| Formula | Symmetry | Method | Result |
|---|---|---|---|
| monoclinic AlAgTeSe | Cc, No. 9 | r2SCAN+rVV10 | isochoric heat capacity (50 K) 41.2 J/(mol K); isochoric heat capacity (100 K) 66.8 J/(mol K); isochoric heat capacity (200 K) 86.8 J/(mol K); isochoric heat capacity (298 K) 93.2 J/(mol K); isochoric heat capacity (600 K) 98.0 J/(mol K); isochoric heat capacity (1000 K) 99.2 J/(mol K) |
| hexagonal Au2Ni3Ba | P6/mmm, No. 191 | DFT-r2SCAN | energy above hull 288 meV/atom; cohesive energy 3.93 eV/atom; states at Fermi level 0.70 per eV per atom; unenhanced Sommerfeld coefficient 9.90 mJ/(mol K²); density 10.89 g/cm³; formation energy with spin-orbit coupling -0.134 eV/atom |
| monoclinic BaMo2O12P2 | P2_1/c, No. 14 | DFT-r2SCAN | vibrational entropy (50 K) 27 J/(mol K); vibrational entropy (100 K) 87 J/(mol K); vibrational entropy (200 K) 207 J/(mol K); vibrational entropy (298 K) 309 J/(mol K); vibrational entropy (600 K) 542 J/(mol K); vibrational entropy (1000 K) 740 J/(mol K) |
| tetragonal Zn5TaZr4 | P4/mmm, No. 123 | DFT-r2SCAN | energy above hull 89 meV/atom; cohesive energy 4.03 eV/atom; states at Fermi level 0.26 per eV per atom; unenhanced Sommerfeld coefficient 6.1 mJ/(mol K²); density 8.14 g/cm³; formation energy with spin-orbit coupling -0.218 eV/atom |
| monoclinic TaHf2Ca3N6 | C2/m, No. 12 | DFT-r2SCAN | energy above hull 0.0 meV/atom; cohesive energy 6.34 eV/atom; states at Fermi level 0.15 per eV per atom; unenhanced Sommerfeld coefficient 4.1 mJ/(mol K²); density 8.14 g/cm³; formation energy with spin-orbit coupling -1.694 eV/atom |
| BaMgBi3 | Pbcm | r2SCAN+rVV10 | energy above hull 119 meV/atom; cohesive energy 2.87 eV/atom; states at Fermi level 0.34 per eV per atom; unenhanced Sommerfeld coefficient 3.95 mJ/(mol K²); density 7.86 g/cm³; formation energy with spin-orbit coupling -0.536 eV/atom |
| tetragonal Ti6CoLaSr17Ge2O36 | I4mm, No. 107 | r2SCAN, harmonic | ratio of the lowest phonon gap's upper edge to its lower (1 if there is no gap) by r2SCAN 1; zero-point energy by r2SCAN 56.3 meV per atom; vibrational entropy at 298 K by r2SCAN 1411 J/(mol K) |
| cubic TaAgBa2O6 | Fm-3m, No. 225 | DFT-r2SCAN | vibrational entropy (50 K) 23 J/(mol K); vibrational entropy (100 K) 79 J/(mol K); vibrational entropy (200 K) 183 J/(mol K); vibrational entropy (298 K) 261 J/(mol K); vibrational entropy (600 K) 419 J/(mol K); vibrational entropy (1000 K) 543 J/(mol K) |